crystal; space group; functional; calculated blueshift of the absorption onset from the bandgap [eV]; energy at which direct absorption first reaches 10 per micrometre [eV]; 589 nm absorption coefficient due to k-conserving transitions [per μm]; photovoltaic efficiency limit of a 0.5 μm film from direct optical transitions [%]
ZnMn2O4 (zinc manganite); I41/a, #88; r²SCAN+U shifted to the HSE06 gap; 0.15; 3.16; 0.00; 9.8
AcZnGeH; P3m1, #156; r²SCAN shifted to the HSE06 gap; 0.91; 1.94; 49; 9.6